{"formula": "manganese aluminum boride MAB phase", "xc": "DFT (PBEsol)", "cell volume [Å³]": 88.70, "number of atoms in the cell": 10, "volume per atom [Å³]": 8.870}
{"formula": "L12 Cu3Al", "xc": "DFT (PBEsol)", "cell volume (4 atoms) [Å³]": 48.08}
{"formula": "Zr2AgAl", "sg": "P4/mmm", "xc": "PET-MAD-S 1.6 (machine-learned potential)", "cell volume (Z = 1) [Å³]": 77.61}
{"formula": "In3Pt4Ge4", "sg": "R-3m", "xc": "DFT-LDA", "cell volume (hexagonal axes) [Å³]": 614.1, "number of atoms in the cell": 33}
{"formula": "Sn3C2Ge", "sg": "Cmc21", "xc": "DFT (PBEsol)", "cell volume [Å³]": 460.9, "number of formula units Z": 4}
{"formula": "HZO (HfZrO4)", "sg": "I41/a", "xc": "BLYP", "cell volume (24 atoms) [Å³]": 286.5}
{"formula": "SnPtS4", "sg": "P3m1", "xc": "DFT-LDA", "cell volume (Z = 1) [Å³]": 118.9, "volume per atom [Å³]": 19.81}
{"formula": "CdPb6Se7", "sg": "I4/mmm", "xc": "PET-OMAD-S (machine-learned potential)", "cell volume [Å³]": 773.4, "number of formula units Z": 2}
{"formula": "WTa2Si6", "sg": "C222", "xc": "SevenNet-0 (machine-learned potential)", "cell volume (18 atoms) [Å³]": 258.0, "volume per atom [Å³]": 14.33}
{"formula": "HfSi5C6", "sg": "P3m1", "xc": "GFN1-xTB (tight binding)", "cell volume [Å³]": 145.2, "number of atoms in the cell": 12}
{"formula": "ZnBi2O6", "sg": "P42/mnm", "xc": "DFT (r2SCAN)", "cell volume [Å³]": 230.4, "number of atoms in the cell": 18}
{"formula": "AlNbMn", "sg": "P63/mmc", "xc": "SevenNet-l3i5 (machine-learned potential)", "cell volume [Å³]": 90.98, "number of formula units Z": 2}
{"formula": "chromium phosphide (CrP)", "sg": "P-6m2", "xc": "MACE-MPA-0 (machine-learned potential)", "cell volume [Å³]": 24.21, "number of atoms in the cell": 2, "volume per atom [Å³]": 12.10}
{"formula": "Co2LaGe2", "sg": "I4/mmm", "xc": "DFT (PBEsol)", "cell volume [Å³]": 165.4, "number of formula units Z": 2}
{"formula": "In7Au4Sb", "sg": "P-43m", "xc": "DFT (PBEsol)", "cell volume (12 atoms) [Å³]": 284.2, "volume per atom [Å³]": 23.68}
{"formula": "In3Se", "sg": "Imm2", "xc": "DFT (r2SCAN)", "cell volume [Å³]": 219.2, "number of atoms in the cell": 8}
{"formula": "Heusler InCu2Lu", "xc": "DFT (PBE)", "cell volume (Z = 4) [Å³]": 282.7}
{"formula": "CuNiSb2", "sg": "P-3m1", "xc": "SCAN+rVV10", "cell volume (4 atoms) [Å³]": 71.06}
{"formula": "PtAg2F6", "sg": "P-3m1", "xc": "DFT (PBEsol)", "cell volume (Z = 1) [Å³]": 113.7}
{"formula": "Zn3Mg2Se4Te", "sg": "R3m", "xc": "DFT (r2SCAN)", "cell volume (hexagonal axes, 30 atoms) [Å³]": 761.7}
{"formula": "Mn3CrTe4", "sg": "C2/m", "xc": "DFT-LDA", "cell volume [Å³]": 305.2, "number of atoms in the cell": 16}
{"formula": "zinc-blende TiC", "sg": "F-43m", "xc": "vdW-DF-cx", "cell volume [Å³]": 103.8, "number of formula units Z": 4}
{"formula": "nickel niobate (NiNb2O6)", "sg": "P21/c", "xc": "r2SCAN+U", "cell volume (Z = 2) [Å³]": 205.2, "volume per atom [Å³]": 11.40}
{"formula": "Ga2GeTe4", "sg": "C2/m", "xc": "HSE12s", "remark": "doubtful: this method may have relaxed the cell to another structure than the given one", "cell volume (Z = 2) [Å³]": 439.3, "volume per atom [Å³]": 31.38}
{"formula": "NaCoO2", "sg": "Pmmn", "xc": "MACE-MPA-0+D3(BJ) (machine-learned potential)", "cell volume (8 atoms) [Å³]": 82.64}
{"formula": "CdSiN2", "sg": "I-42d", "xc": "MACE-MPA-0+D3(BJ) (machine-learned potential)", "cell volume (Z = 4) [Å³]": 188.2}
{"formula": "Zr4C3N", "sg": "Pm-3m", "xc": "DFT (r2SCAN)", "cell volume (8 atoms) [Å³]": 102.5}
{"formula": "SnNiRe", "sg": "P4/nmm", "xc": "PET-OMat-S (machine-learned potential)", "cell volume (6 atoms) [Å³]": 103.0}
{"formula": "Ga2GeSi3P2", "sg": "R3m", "xc": "DFT (r2SCAN)", "cell volume (hexagonal axes, 24 atoms) [Å³]": 491.3}
{"formula": "CoPd2ZrSi4", "sg": "Pm", "xc": "MACE-MPA-0 (machine-learned potential)", "remark": "doubtful: it relaxed to a cell whose proportions differ from the given one's by over 8%", "cell volume (Z = 1) [Å³]": 118.2, "volume per atom [Å³]": 14.77}
{"formula": "ZrInYO5", "sg": "Cc", "xc": "DFT (r2SCAN)", "cell volume (32 atoms) [Å³]": 425.0}
{"formula": "AlScSe2Te", "sg": "Imm2", "xc": "SG4", "cell volume [Å³]": 247.6, "number of formula units Z": 2, "volume per atom [Å³]": 24.76}